[r2SCAN meta-GGA] F6MgRbZn in Imma: density of electronic states at ε_F = 0.34 per eV per atom
[r2SCAN meta-GGA] Au3InY2 in Fmmm: density of electronic states at ε_F = 0.49 per eV per atom
[r2SCAN meta-GGA] MgSc3Zn8 in P3m1: density of electronic states at ε_F = 0.51 per eV per atom
[r2SCAN meta-GGA] AuScZn in P-6m2: density of electronic states at ε_F = 0.47 per eV per atom
[r2SCAN meta-GGA] Co3Pt in I4/mmm: density of electronic states at ε_F = 0.86 per eV per atom
[r2SCAN meta-GGA] B3Pt4Rh in Cc: density of electronic states at ε_F = 0.30 per eV per atom
[r2SCAN meta-GGA] As2GeSSc4 in P2/m: density of electronic states at ε_F = 0.15 per eV per atom
[r2SCAN meta-GGA] hexagonal Mn3Sn in P6_3/mmc: density of electronic states at ε_F = 0.73 per eV per atom
[r2SCAN meta-GGA] AgAuCs2 in Amm2: density of electronic states at ε_F = 0.048 per eV per atom
[r2SCAN meta-GGA] Hf in Fm-3m: density of electronic states at ε_F = 1.34 per eV per atom
[r2SCAN meta-GGA] Ba2Ge3Zn in P6_3/mmc: density of electronic states at ε_F = 0.15 per eV per atom
[r2SCAN meta-GGA] La2NiNpS5 in Cmc2_1: density of electronic states at ε_F = 0.39 per eV per atom
[r2SCAN meta-GGA] BSc6Te5 in C2/m: density of electronic states at ε_F = 0.23 per eV per atom
[r2SCAN meta-GGA] CCr2Hf2Si2 in C2/m: density of electronic states at ε_F = 0.59 per eV per atom
[r2SCAN meta-GGA] Au4NbZn3 in P4/mmm: density of electronic states at ε_F = 0.37 per eV per atom
[r2SCAN meta-GGA] CoMoP in P-62m: density of electronic states at ε_F = 0.51 per eV per atom